We ran DFT-PBE on CLi2O3 in C2/m and found that its unit-cell volume is 217.9 Å³, its number of formula units Z is 4 and its volume per atom is 9.077 Å³.
We ran DFT-r2SCAN on MgO3Zr in R-3 and found that its volume of the unit cell (hexagonal axes, 30 atoms) is 348.0 Å³ and its volume per atom is 11.60 Å³.
When GePd2Si in C222 is calculated with DFT-PBEsol, the unit-cell volume (8 atoms) is 120.8 Å³.
When AlF4GaH2O2 in Imma is calculated with DFT-HSE06, the unit cell volume (40 atoms) is 502.8 Å³ and the volume per atom is 12.57 Å³.
We ran DFT-HSE06 on CoRh3Sc2Sn2 in Fmmm and found that its unit-cell volume is 511.3 Å³ and its number of atoms in the cell is 32.
We ran DFT (LDA) on rutile SnO2 in P42/mnm and found that its cell volume is 72.47 Å³ and its number of formula units Z is 2.
We ran DFT-r2SCAN on HfPd2Sn in Pmmn and found that its unit cell volume is 141.1 Å³ and its number of atoms in the cell is 8.
When Cl11Cu2Li4Na3 in P-1 is calculated with DFT-r2SCAN, the unit cell volume (20 atoms) is 426.8 Å³.
When AlBP2 in P-4m2 is calculated with DFT-PBE, the unit cell volume (4 atoms) is 64.05 Å³.
We ran DFT-PBEsol on NbW3C3 in Pm-3m and found that its unit-cell volume (7 atoms) is 79.80 Å³.
We ran DFT-PBE on MnFe2CoNi8 in P4/mmm and found that its unit cell volume (12 atoms) is 134.2 Å³ and its volume per atom is 11.19 Å³.
We ran r2SCAN+rVV10 on Be2N2Sr in I4/mcm and found that its unit cell volume is 234.8 Å³ and its number of formula units Z is 4.